Computed values

La2PtGa in P21/m by DFT-PBEsol → unit cell volume 204.9 Å³, number of formula units Z 2
HfSe2S in P21/m by r2SCAN+rVV10 → volume of the conventional unit cell 178.3 Å³, number of atoms in the cell 8
HgPbZn8Se6Te4 in C2 by DFT-PBEsol → unit cell volume (40 atoms) 1057 Å³, volume per atom 26.42 Å³
NaIrSSe in R3m by hybrid DFT (HSE06) → cell volume V (hexagonal axes) 275.6 Å³, number of formula units Z 3
TiFe2Be in Fm-3m by DFT (r2SCAN) → unit cell volume 177.9 Å³, number of atoms in the cell 16
BeTe in F-43m by PET-MAD-S 1.6 (machine-learned potential) → conventional cell volume (8 atoms) 181.2 Å³
Sn5C3 in P-43m by PBE+D3 → unit cell volume 165.5 Å³, number of atoms in the cell 8, volume per atom 20.69 Å³
ordered In0.5Ga0.5N in P3m1 by DFT-PBEsol → unit cell volume (4 atoms) 53.59 Å³
Zn2NI in Pnma by DFT (r2SCAN) → cell volume 317.0 Å³, number of formula units Z 4
vacancy-ordered double perovskite Rb2HfCl6 in Fm-3m by SevenNet-0 (machine-learned potential) → volume of the conventional unit cell (36 atoms) 1127 Å³
CsWMoO6F in P1 by r2SCAN+rVV10 → cell volume V (30 atoms) 473.4 Å³
SnSSe in R3m by SevenNet-0 (machine-learned potential) → unit-cell volume (hexagonal axes) 947.2 Å³, number of atoms in the cell 36
tellurite (tellurium(IV) oxide) by r2SCAN+rVV10 → volume of the unit cell (24 atoms) 365.5 Å³
tetragonal tin(II) oxide by rev-vdW-DF2 → unit-cell volume (Z = 2) 71.66 Å³
MgCdZn2Se4 in I-42m by DFT-PBEsol → unit cell volume (16 atoms) 394.1 Å³
ordered Hf0.5Zr0.5N in P4/mmm by DFT-PBE → unit cell volume 47.57 Å³, number of atoms in the cell 4